At the r²SCAN level, HfZrSn (P6̄2m) shows a unit cell volume (Z = 3) of 203.1 Å³.
According to GGA-PBEsol, HfZr2Ti3Al6 (C2/m) has a unit cell volume (24 atoms) of 413.3 Å³.
According to PBEsol+U, Pb₂TiSnO₆ (P4mm) has a cell volume V of 130.6 Å³ and a number of atoms in the cell of 10.
At the GFN1-xTB (tight binding) level, cubic GaP shows a conventional cell volume (Z = 4) of 180.5 Å³ and a volume per atom of 22.56 Å³.
According to CHGNet 0.3.0 (machine-learned potential), CoAu₂Cu (C2/m) has a volume of the unit cell of 120.9 Å³ and a number of formula units Z of 2.
According to PBEsol+D3(BJ), KLiSnN₂ (P4̄m2) has a unit-cell volume (Z = 1) of 82.04 Å³.
At the r²SCAN level, LaY₄S₆ (Cmcm) shows a conventional cell volume of 1005 Å³ and a number of atoms in the cell of 44.
According to GGA-PBEsol, Ag₂S (Fm3̄m) has a unit-cell volume (12 atoms) of 225.6 Å³.